First-principles data

Q: What does HSE06 give for LiScSeTe (space group R3m) (remark: doubtful)?
A: The directionally averaged hole effective mass (harmonic mean) is 0.856 mₑ.